Simulation summary

* YPd2Al (space group P63/mmc): r2SCAN volume of the conventional unit cell (8 atoms) 149.8 Å³
* ScSb3Se4Te2 (space group Cm): r²SCAN+D3(BJ) unit cell volume 577.3 Å³, number of atoms in the cell 20
* O6 Sn1 Sr2 Ti1 (space group Pmm2): rigid-ion Morse (force field) (remark: doubtful) conventional cell volume (Z = 1) 127.8 Å³
* Al (space group Cmcm): PBEsol volume of the unit cell (4 atoms) 69.33 Å³
* Cl1 Cu1 Mg1 N1 (space group I-4m2): PBE unit cell volume 223.0 Å³, number of atoms in the cell 16, volume per atom 13.94 Å³
* Ag1 F6 Li1 Rb1 (space group P-31c): PBEsol unit-cell volume (Z = 2) 295.9 Å³, volume per atom 16.44 Å³
* Rb2AgInBr4 (space group P2/m): optB88-vdW unit cell volume (8 atoms) 281.7 Å³
* α-La3Al11: r2SCAN volume of the conventional unit cell 587.7 Å³, number of atoms in the cell 28, volume per atom 20.99 Å³
* Mn2IrIn (space group F-43m): mBEEF (remark: not the ground state) unit cell volume (16 atoms) 251.7 Å³, volume per atom 15.73 Å³
* Ga4 N6 Sr1 Th1 (space group Cm): PBEsol unit-cell volume 331.2 Å³, number of atoms in the cell 24, volume per atom 13.80 Å³
* Au2AgIn (space group P4/mmm): r²SCAN+D3(BJ) unit-cell volume (4 atoms) 73.62 Å³
* Bi1 K1 S1 Se1 (space group Cm): SG4 cell volume 249.0 Å³, number of atoms in the cell 8, volume per atom 31.12 Å³
* V3WTi2C6 (space group P-3m1): PET-OMAD-S (machine-learned potential) cell volume V (Z = 1) 112.3 Å³, volume per atom 9.356 Å³
* Ge1 Sn1 Ta6 (space group Pm-3): PBEsol volume of the unit cell 140.1 Å³, number of formula units Z 1
* Hf2 O8 Ti1 Zr1 (space group Imm2): HSE06 unit cell volume 286.8 Å³, number of formula units Z 2, volume per atom 11.95 Å³
* face-centered cubic Au: optB86b-vdW volume of the conventional unit cell 69.96 Å³, number of atoms in the cell 4, volume per atom 17.49 Å³